Formula	Theory	Remark	Result
PtGe(101) [Pnma]/Cu2CdSnTe4(101) [I-42m] Schottky contact	r²SCAN+rVV10 with HSE06 band edges	this method failed a lab check: a barrier's change between two metals on one substrate	φBn 0.31 eV; φBp 0.20 eV
Bi4Se3(0001) [R-3m]/Sr3GaN3(0001) [P63/m] Schottky contact	r²SCAN+rVV10 with HSE06 band edges	this method failed a lab check: a barrier's change between two metals on one substrate	φBn 0.80 eV; φBp 0.62 eV
single-layer InSe supported on TiN(110)	r²SCAN+rVV10 with HSE06 band edges	the sheet didn't stay whole; this method failed a lab check: a barrier's change between two contacts, against spectra	φBn 0.629 eV; φBp 1.78 eV
YSi2(11-20) [P6/mmm]/InN(10-10) [P63mc] Schottky contact	r²SCAN+rVV10 with HSE06 band edges	this method failed a lab check: a barrier's change between two metals on one substrate	φBn -0.73 eV; φBp 1.41 eV
HoRh(110) [Pm-3m]/CdTe(110) [F-43m] Schottky contact	r²SCAN+rVV10 with HSE06 band edges	this method failed a lab check: a barrier's change between two metals on one substrate; 4f levels left out	φBn -0.00198 eV; φBp 1.29 eV
C(0001) [P63/mmc]/MgPdF6(0001) [R-3] Schottky contact	r²SCAN+rVV10 with HSE06 band edges	this method failed a lab check: a barrier's change between two metals on one substrate	φBn 0.530 eV; φBp 3.71 eV
Si2Ta2O9–4H-SiC interface	r²SCAN with hybrid band edges	a learned potential made the glass; this method failed a lab check: barrier for electrons	conduction band discontinuity (Si2Ta2O9 minus 4H-SiC) 1.037 eV
Pt3Pb/Si(110) interface	r²SCAN with HSE06 band edges	this method failed its lab check	φBn 0.63 eV
TiSi2/Si(100) interface, with segregated Be	r²SCAN with HSE06 band edges	this method failed its lab check	φBn 0.53 eV; φBp 0.59 eV
Lu0.6Ta0.4O1.9–single-layer WSe2 interface	r²SCAN with hybrid band edges	a learned potential made the glass; this method failed its lab check	conduction band discontinuity (Lu0.6Ta0.4O1.9 minus WSe2) 1.62 eV; valence band discontinuity (barrier for holes from WSe2 into Lu0.6Ta0.4O1.9) 2.561 eV
Tl(10-10) [P63/mmc]/SrSiO3(11-1) [C2/c] Schottky contact	r²SCAN+rVV10 with HSE06 band edges	this method failed a lab check: a barrier's change between two metals on one substrate	φBn 2.04 eV; φBp 4.42 eV
C(0001) [P63/mmc]/SnSe(010) [Cmcm] Schottky contact	r²SCAN+rVV10 with HSE06 band edges	this method failed a lab check: a barrier's change between two metals on one substrate	φBn 0.459 eV; φBp 0.0304 eV
Cr3C(010) [Pnma]/AgCoO2(0001) [P63/mmc] Schottky contact	r²SCAN+rVV10 with HSE06 band edges	this method failed a lab check: a barrier's change between two metals on one substrate	φBn 1.50 eV; φBp 1.30 eV
RuO2(100) [P42/mnm]/CdO(100) [Fm-3m] Schottky contact	r²SCAN+rVV10 with HSE06 band edges	this method failed a lab check: a barrier's change between two metals on one substrate	φBn -0.27 eV; φBp 1.15 eV
TaB2(10-12) [P6/mmm]/CaS(100) [Fm-3m] Schottky contact	r²SCAN+rVV10 with HSE06 band edges	this method failed a lab check: a barrier's change between two metals on one substrate	φBn 0.61 eV; φBp 2.78 eV
P63/mmc AuSn(10-10) on I4mm BaSrTi2O6(110) [perovskite (100)]	r²SCAN+rVV10 with HSE06 band edges	this method failed a lab check: a barrier's change between two metals on one substrate	φBn 0.152 eV; φBp 3.15 eV
CuAl(10-1) [C2/m]/In4Sn3O12(001) [P-1] Schottky contact	r²SCAN+rVV10 with HSE06 band edges	this method failed a lab check: a barrier's change between two metals on one substrate	φBn -0.96 eV; φBp 3.74 eV
RhSi/AlAs(110) interface	r²SCAN with HSE06 band edges	this method failed a lab check: a barrier's change between two contacts on one III–V crystal; this method failed a lab check: a barrier's change between two nitrides or other such compounds on Si or Ge	φBn 0.92 eV; φBp 1.08 eV
NaF(001) covered by Ga(010)	r²SCAN+rVV10 with HSE06 band edges	-	φBn 4.43 eV
Y0.7P0.3O1.8–SiGe interface	r²SCAN with hybrid band edges	a learned potential made the glass; this method failed its lab check	conduction band discontinuity (Y0.7P0.3O1.8 minus SiGe) 2.742 eV; valence band discontinuity (barrier for holes from SiGe into Y0.7P0.3O1.8) 3.435 eV
NbSb2(10-1) [C2/m]/ZrO2(111) [Fm-3m] Schottky contact	r²SCAN+rVV10 with HSE06 band edges	this method failed a lab check: a barrier's change between two metals on one substrate	φBn 1.47 eV; φBp 3.53 eV
single-layer HfS2 supported on Sc(0001)	r²SCAN+rVV10 with HSE06 band edges	this method failed a lab check: a barrier's change between two contacts, against spectra	φBn 0.369 eV; φBp 1.685 eV
Pd2Si(0001) [P-62m]/GaN(0001)A [P63mc] Schottky contact	r²SCAN+rVV10 with HSE06 band edges	this method failed a lab check: a barrier's change between two metals on one substrate	φBn 1.01 eV; φBp 2.19 eV
In(001) [I4/mmm]/HgCdTe2(001) [P-4m2] [zincblende (100)] Schottky contact	r²SCAN+rVV10 with HSE06 band edges	this method failed a lab check: a barrier's change between two metals on one substrate	φBn -0.08 eV; φBp 0.51 eV